* Co4ZrSi2 [P42/mnm]: r²SCAN mean Bader charge (Zr) 1.65 e, mean Bader charge (Co) -0.24 e, mean Bader charge (Si) -0.35 e